Simulation summary

Calculations on Cu2MgMnS4 (I-42m, #121) with DFT (r2SCAN) (remark: without LO-TO splitting) yield a highest zone-center phonon frequency of 343 cm-1.
Calculations on Cs3SmP2S8(101) (P2_1/c, #14) (terminated by Cs (out of CsS) over half a layer of S, S, S (out of CsS), S (out of CsS), 2 P (out of CsP2S), CsS (out of CsP2S), Cs (out of CsS), Sm, 2 S, Cs (out of CsS), 2 S, half a layer of S, S, S (out of CsS) and 2 S) with r²SCAN+rVV10 (remark: 4f levels left out) yield a filled surface states above valence top of 0.46 eV and a tensile surface stress averaged over directions of 0.0 N/m.